DFT results

- Mo₂Br₇Cl in Cm: rVV10 cell volume 541.6 Å³, number of formula units Z 2
- SrRh2Si2 in I4/mmm: r2SCAN cell volume (Z = 2) 179.4 Å³
- ZnGeO3 in Amm2: r2SCAN cell volume 141.9 Å³, number of atoms in the cell 10
- K₂Cu₃S₂Br in R3̄m: r2SCAN+rVV10 cell volume (hexagonal axes, 24 atoms) 617.3 Å³